Computed values

r²SCAN+rVV10 predicts that PtSnSe (P213) (gap: HSE06, wavelength: 589, thickness: 500) has a calculated Kane energy at the minimum direct band gap of 0.39 eV.